DFT results

[r2SCAN meta-GGA] Ba₂Mg₃ (Fdd2): mean Bader charge (Ba) = 0.98 e, mean Bader charge (Mg) = -0.65 e
[r2SCAN meta-GGA] TaPt4Zn3 (P4/mmm): mean Bader charge (Ta) = 1.30 e, mean Bader charge (Pt) = -0.80 e, mean Bader charge (Zn) = 0.64 e